We ran PET-OMat-S (machine-learned potential) on B2 LaHg and found that its unit cell volume (2 atoms) is 59.84 Å³ and its volume per atom is 29.92 Å³.
We ran DFT-LDA on WSTe [F-43m] and found that its unit cell volume is 1025 Å³, its number of atoms in the cell is 48 and its volume per atom is 21.36 Å³.
When HfZrPt2S6Se2 [Cm] is calculated with rev-vdW-DF2, the unit cell volume is 509.2 Å³ and the number of formula units Z is 2.
When orthorhombic Ta₃B₄ [Immm] is calculated with vdW-DF-cx, the unit cell volume is 144.3 Å³, the number of formula units Z is 2 and the volume per atom is 10.31 Å³.